formula	symmetry	method	result
tetragonal ordered MgSe0.5S0.5	P4/mmm	CHGNet 0.3.0 (machine-learned potential)	unit cell volume 77.02 Å³; number of atoms in the cell 4
triclinic ZnInGaTe2S2	P1	r²SCAN	unit cell volume 191.2 Å³; number of formula units Z 1; volume per atom 27.31 Å³